First-principles data

| Formula | Space group | Functional | Result |
|---|---|---|---|
| Fe2S3 | P-31c | PBEsol+DMFT | electronic specific-heat coefficient γ 22.390 mJ/(mol K²) |
| La2Cu2In3 | C2/m | r²SCAN | formation energy relative to the convex hull 87 meV per atom; cohesive energy 3.68 eV/atom; N(EF) 0.52 per eV per atom; bare Sommerfeld coefficient 8.61 mJ/(mol K²); crystal density 7.49 g cm⁻³ |
| titanium tin carbide MAX phase (Ti2SnC) | - | r2SCAN, harmonic | DFT (r2SCAN) vibrational entropy at T = 298 K 89.2 J/(mol K); frequency of the top phonon branch at Γ at the r2SCAN level, ignoring LO-TO splitting 611 1/cm; most negative vibrational frequency with the r2SCAN meta-GGA (0 if all frequencies are real) 0 1/cm; lowest zone-centre optical mode frequency calculated with r2SCAN (negative if imaginary) 70 1/cm; avg. phonon freq. (DFT, r2SCAN) 306 1/cm; r2SCAN-calculated energy of zero-point motion 57.0 meV per atom |
| orthorhombic In₄As₃P | Pmm2 | hybrid HSE06, quasi-harmonic to first order, at constant pressure, with the electrons' part, if any | specific heat at constant pressure at 300 K calculated with HSE06 188.0 J/(mol K) |
| hexagonal Nd₃AgSiSe₇ | P6₃ | r2SCAN+rVV10 | S_vib(50 K) 60 J/(mol K); S_vib(100 K) 174 J/(mol K); S_vib(200 K) 342 J/(mol K); S_vib(298 K) 452 J/(mol K); S_vib(600 K) 655 J/(mol K); S_vib(1000 K) 806 J/(mol K) |
| orthorhombic MgMnGe | Pnma | r²SCAN | formation energy relative to the convex hull 36 meV per atom; cohesive energy 3.21 eV/atom; N(EF) 0.18 per eV per atom; bare Sommerfeld coefficient 1.29 mJ/(mol K²); crystal density 4.81 g cm⁻³ |
| tetragonal Pd₅CdAl₄ | P4/mmm | r²SCAN | formation energy relative to the convex hull 18 meV per atom; cohesive energy 4.42 eV/atom; N(EF) 0.31 per eV per atom; bare Sommerfeld coefficient 7.4 mJ/(mol K²); crystal density 8.46 g cm⁻³ |
| tetragonal YFe₂Ga₂C | P4/mmm | PBEsol+DMFT | electronic specific-heat coefficient γ 18.318 mJ/(mol K²) |
| monoclinic CuIr₂O₅ | Pc | PET-OMat, harmonic, at constant volume, on a structure that the potential relaxed and DFT didn't | constant-volume heat capacity CV at 298 K (MLIP, harmonic approximation) 148.0 J/(mol K) |
| monoclinic Fe₃O₂(PO₄)₂ | P2₁/c | r2SCAN+U | constant-volume heat capacity at 50 K 33 J/(mol K); constant-volume heat capacity at 100 K 98 J/(mol K); constant-volume heat capacity at 200 K 196 J/(mol K); constant-volume heat capacity at 298 K 253 J/(mol K); constant-volume heat capacity at 600 K 328 J/(mol K); constant-volume heat capacity at 1000 K 356 J/(mol K) |
| Ba3CoRu2O9 | Cmcm | r2SCAN+U | constant-volume heat capacity at 50 K 66 J/(mol K); constant-volume heat capacity at 100 K 152 J/(mol K); constant-volume heat capacity at 200 K 255 J/(mol K); constant-volume heat capacity at 298 K 304 J/(mol K); constant-volume heat capacity at 600 K 354 J/(mol K); constant-volume heat capacity at 1000 K 366 J/(mol K) |
| rhombohedral RbCeSe₂ | R3̄m | r2SCAN+rVV10 | S_vib(50 K) 27.2 J/(mol K); S_vib(100 K) 73.2 J/(mol K); S_vib(200 K) 135.2 J/(mol K); S_vib(298 K) 173.6 J/(mol K); S_vib(600 K) 242.4 J/(mol K); S_vib(1000 K) 293.2 J/(mol K) |